Computed values

## Ca2FeTaO6 [P21/c]
r2SCAN+U results
conventional cell volume: 234.0 Å³
number of formula units Z: 2

## Dy2Ni2Zn [Cmmm]
r²SCAN results
conventional cell volume: 186.9 Å³
number of atoms in the cell: 10

## Ni [Im-3m]
PBE results
conventional cell volume: 22.00 Å³
number of atoms in the cell: 2

## Ta2Au2C [P-3m1]
r²SCAN results
conventional cell volume: 77.35 Å³
number of formula units Z: 1

## YNiGe3 [Cmmm]
PBE0 results
conventional cell volume (20 atoms): 354.4 Å³

## calcium peroxide (CaO2) [Fm-3m]
r²SCAN results
conventional cell volume: 164.0 Å³
number of formula units Z: 4

## PbSb [I-4m2]
rSCAN results
conventional cell volume: 124.8 Å³
number of atoms in the cell: 4

## H4Pb2CuO4Cl2 [P4mm]
SevenNet-0 (machine-learned potential) results
conventional cell volume: 198.4 Å³
number of atoms in the cell: 13

## CaCu5-type LaNi5 [P6/mmm]
B3LYP results
conventional cell volume (Z = 1): 89.82 Å³

## zinc-blende GaN [F-43m]
PET-OMat-S (machine-learned potential) results
conventional cell volume: 94.06 Å³
number of atoms in the cell: 8

## Ba2PdMoTe4 [P-1]
r²SCAN results
conventional cell volume: 1648 Å³
number of formula units Z: 6

## Mo4Se3 [R-3m]
PBEsol results
conventional cell volume (hexagonal axes): 354.6 Å³
number of atoms in the cell: 21

## BeZn2SeTe2 [P3m1]
TM results
conventional cell volume: 144.1 Å³
number of atoms in the cell: 6
volume per atom: 24.02 Å³

## titanium dioxide(B)
SevenNet-0 (machine-learned potential) results
conventional cell volume (Z = 8): 293.3 Å³

## NiAuAl2 [P3m1]
rSCAN results
conventional cell volume: 59.01 Å³
number of formula units Z: 1

## Mg5S3Te2 [Immm]
PET-MAD-S 1.6 (machine-learned potential) results
conventional cell volume: 420.5 Å³
number of atoms in the cell: 20
volume per atom: 21.02 Å³

## Ru2VIn [Fm-3m]
r²SCAN results
conventional cell volume (Z = 4): 237.0 Å³
volume per atom: 14.81 Å³

## RuCo [Cmmm]
PET-OMat-S (machine-learned potential) results
conventional cell volume (4 atoms): 51.51 Å³
volume per atom: 12.88 Å³

## Mg8SnGe3 [Pm-3m]
revPBE results
conventional cell volume: 286.2 Å³
number of formula units Z: 1

## FeMn3B2 [Fmm2]
r²SCAN results
conventional cell volume (24 atoms): 203.7 Å³
volume per atom: 8.488 Å³

## C15 NbCr2 [Fd-3m]
r2SCAN+rVV10 results
conventional cell volume: 328.3 Å³
number of atoms in the cell: 24
volume per atom: 13.68 Å³

## K3Y2LuTe6 [C2/m]
r2SCAN+rVV10 results
conventional cell volume: 828.9 Å³
number of formula units Z: 2

## Cr2Ti3CN4 [Immm]
r²SCAN results
conventional cell volume (20 atoms): 187.6 Å³

## K2CdO2 [Pbcn]
r²SCAN results
conventional cell volume (20 atoms): 381.2 Å³
volume per atom: 19.06 Å³